{"formula": "Cd7Se5Te2", "sg": "R-3m", "xc": "GGA-PBEsol", "volume [A^3/atom]": 24}
{"formula": "ScTi₂InC", "sg": "P4/mmm", "case": "neutral In monovacancy (V_In), 30-atom cell, from the pure elements", "xc": "HSE", "remark": "doubtful: it includes the strain energy of another functional's geometry", "E_f [eV]": 4.1}
{"formula": "C2H8Cl2CuN4", "sg": "C2/c", "xc": "r2SCAN+rVV10 shifted to the HSE06 gap", "refractive index n for 589 nm light polarised at 56° to the c axis": 1.59, "refractive index along the b axis at 589 nm": 1.91, "589 nm refractive index along an indicatrix axis inclined at 26° to a": 1.93}
{"formula": "ScZn₂Al", "sg": "Ama2", "xc": "r²SCAN", "interband contribution to ε2 at 0.5 eV": 50, "interband contribution to ε2 at 0.75 eV": 51, "interband contribution to ε2 at 1 eV": 38, "interband contribution to ε2 at 1.25 eV": 32, "interband contribution to ε2 at 1.5 eV": 30, "interband contribution to ε2 at 2 eV": 20}
{"formula": "corundum Al₂O₃", "case": "Nᵢ migration, q=+3", "xc": "HSE", "remark": "r2SCAN's barrier changed by +0.36 eV from the smaller supercell to the larger, so it may not be converged in the cell's size; r2SCAN's value in the smaller cell, where this and the later corrections are taken, differs from the larger cell's by 0.36 eV; this method missed its lab check", "barrier to long-range migration in 3D [eV]": 3.32}
{"formula": "Ba₂ZnSbN", "sg": "P2₁/m", "xc": "r2SCAN+rVV10", "Bader volume averaged over Ba sites [Å³]": 28.5, "Bader volume averaged over Zn sites [Å³]": 18.3, "Bader volume averaged over Sb sites [Å³]": 46.6, "Bader volume averaged over N sites [Å³]": 19.4}
{"formula": "alpha-Cd₃TeO₆", "xc": "r²SCAN", "Bader volume averaged over Cd sites [Å³]": 14.1, "Bader volume averaged over Te sites [Å³]": 8.5, "Bader volume averaged over O sites [Å³]": 12.5}
{"formula": "Li₃Pd₄Ga₂", "sg": "P-3m1", "xc": "r²SCAN", "resistivity–mean free path product along the worst axis [×10⁻¹⁶ Ω m²]": 14.7}
{"formula": "chalcopyrite BeCN2", "sg": "I-42d", "xc": "r2SCAN+rVV10", "shear modulus μ [GPa]": 309, "Young modulus [GPa]": 709}
{"formula": "SrLaAu10", "sg": "Pmmm", "xc": "r²SCAN", "EFG Vzz (Sr) [×10²¹ V/m²]": 6.25, "electric field gradient asymmetry η at the strontium nucleus": 0.10, "magnitude of CQ(Sr) [MHz]": 46.1, "highest Sr NQR frequency [MHz]": 7.68, "EFG Vzz (La) [×10²¹ V/m²]": 11.8, "electric field gradient asymmetry η at the lanthanum nucleus": 0.08}
{"formula": "Hf₃Rh₂Pd", "sg": "Cmmm", "xc": "r²SCAN", "real part of the relative permittivity at 633 nm": -6.3, "Im(ε) at 633 nm": 9.4}
{"formula": "Rb2Sn2SeS2", "sg": "C2/m", "xc": "r2SCAN+rVV10", "distance between the nearest tin and sulfur atoms [angstrom]": 2.62, "distance between the nearest tin and selenium atoms [angstrom]": 2.67, "distance between the nearest rubidium and sulfur atoms [angstrom]": 3.31}
{"formula": "MgTi₃O₆", "sg": "R3", "case": "neutral Ti monovacancy (V_Ti), Ti-rich", "xc": "r²SCAN", "E_f [eV]": 2.2}
{"formula": "Ra₂CuPoO₆", "sg": "I4/mmm", "xc": "HSE", "calculated bandgap [eV]": 0.9}
{"formula": "Y₂InSe", "sg": "Cmcm", "xc": "r²SCAN", "r2SCAN resistivity of a square wire of width 8 nm at 300 K, including any spin-orbit correction [μΩ·cm]": 46.9, "Drude relaxation time at 300 K (r2SCAN, with any spin-orbit correction) [fs]": 11.2, "phonon-limited resistivity at 77 K from the Ziman formula (r2SCAN, including any spin-orbit correction) [μΩ·cm]": 8.63, "unscreened plasma frequency ωp from the r²SCAN functional [eV]": 3.07, "temperature coefficient of the phonon-limited resistivity at 300 K (r2SCAN, with any spin-orbit correction) [% per K]": 0.351, "resistivity anisotropy ρ_max/ρ_min (r2SCAN, with any spin-orbit correction)": 2.48}
{"formula": "Ba₆TeS₄", "sg": "Cmcm", "xc": "r2SCAN+rVV10", "interstitial electron count per f.u.": 0.22}